Computed values

Compound & Symmetry & Method & Theoretical band-gap energy [eV] \\
\hline
WO(Se2O5)(SeO3) & #9 & r2SCAN+rVV10 & 2.62 \\
Yb4Ni2C5 & #25 & r2SCAN & 0.00 \\
C18H4F4N4S4 & #2 & HSE06 & 1.82 \\
AgH3F4 & #167 & HSE06 & 4.75 \\
Cu3NiCr8S16 & #160 & HSE06 & 0.00 \\
Cs2Ge2Se5 & #215 & an optimally tuned hybrid with spin-orbit coupling & 3.93 \\
MgC2O4 & #14 & HSE06 & 5.30 \\
ordered LaSe0.75S0.25 & #65 & r2SCAN+rVV10 & 0.00 \\
Cu3Sc2AlO6 & P6322 & HSE06 & 3.58 \\
C12H13F3N2O4 & P21 & HSE06 & 5.38 \\
Cu3V4O12 & Im-3 & r2SCAN+U & 0.00 \\
Y4TeSe5 & C2/m & HSE06 & 0.83 \\